Within r2SCAN meta-GGA, Mg3B7O13F boracite (at a temperature of 300 K) is found to have a κL ∥ a (within one 100 nm grain) of 7.9 W/m·K, a κL ∥ b (within one 100 nm grain) of 7.9 W/m·K and an intragrain lattice thermal conductivity along c for a grain size of 100 nm of 7.7 W/m·K.

P-type conduction in La2HfO5 (space group Pnma, No. 62) was studied in r2SCAN+SOC, where its S (300 K, doping 1e+18 cm⁻³) equals 722 uV/K, its S (300 K, doping 1e+19 cm⁻³) equals 524 uV/K, its S (300 K, doping 1e+20 cm⁻³) equals 326 uV/K and its S (300 K, doping 1e+21 cm⁻³) equals 133 uV/K.